Calculated properties

We ran HSE06 on ordered Mg₀.₅Cd₀.₅Po (R3m, no. 160) and found that its calculated smallest direct gap is 0.88 eV, its calculated electronic band gap E_g with SOC included is 0.05 eV and its calculated SOC-corrected minimum direct gap is 0.05 eV.
When Ti₅MoZn₄ (P4/mmm, no. 123) is calculated with r²SCAN, the cell length a is 3.175 angstrom and the c is 15.31 angstrom.
When a substitutional Pd impurity at the Pt site (site 1 of 2) in NbPt₃ (I4/mmm, no. 139) (6.67% Pd) is calculated with r2SCAN+SOC, the electronic density of states near the Fermi level (within about 0.4 eV) is 0.512 states/eV per atom.
We ran r2SCAN+U on CuTi2O5 (C2/c) and found that its MFP above which phonons contribute half of κ_L at 300 K from the Boltzmann transport equation with r²SCAN+U is 17.3 nm and its four-phonon scattering fraction for heat-carrying modes at 300 K from the Boltzmann transport equation with r2SCAN+U is 7.6 %.
When LaRhGa3 (I4mm) is calculated with r²SCAN, the lowest optical phonon frequency at Γ (imaginary shown as negative) is 69.07 cm-1.
When FeNbO₄ (Pnc2, no. 30) (on the lattice of ScNbO4) is calculated with Hartree-Fock, the calculated band gap is 13.25 eV. In the lab, unstrained FeNbO4 (phase not stated) shows an optical gap of 2.05 eV (indirect, photoelectrolysis quantum efficiency).
When migration of the Cu vacancy in stannite-type Cu₂CoSnS₄ (ion charge: 1, path: the easiest) is calculated with r2SCAN on a learned potential's paths, the migration energy is 0.99 eV.
We ran r²SCAN on Ti4Mo2Al3 (C2/m) and found that its K_0 is 141 GPa.
When Gd₄FeO₄Se₄ (C2/m, no. 12) is calculated with r²SCAN, the Gd 5d orbital occupancy per atom is 1.3, the Gd 5d-band center vs. E_F (occupied states) is -3.50 eV, the Gd 4f orbital occupancy per atom is 7.1, the Gd 4f-band center vs. E_F (occupied states) is -4.17 eV, the Fe 3d orbital occupancy per atom is 6.0 and the Fe 3d-band center vs. E_F (occupied states) is -4.54 eV.
We ran r2SCAN+rVV10 on Ba₂MgP₂ (Cmc2₁, no. 36) (at 300 K) and found that its third-order force as a percentage of the second-order force for classical thermal displacements is 17, its percent of heat-carrying phonon scattering due to four-phonon processes is 6 and its coherence contribution to lattice thermal conductivity in percent is 4.
We ran r²SCAN on Ba₄MnPu₃O₁₂ (Fmm2, no. 42) and found that its average electron effective mass is 34.00 m0.
When Ba₂MgAg₂ (P4/mbm, no. 127) is calculated with r²SCAN, the wavelength at the reflectance minimum is 400 nm and the reflectance at the dip minimum is 45 %.